Calculated properties

With BEEF-vdW, we obtain for MnFe9CoPt (I4/mmm, #139) (I4/mmm order with 0% unlike pairs) (remark: doubtful: it includes the strain energy of another functional's geometry) a relative energy E_rel (reference: P4mm ordering) of -2.926 meV/atom.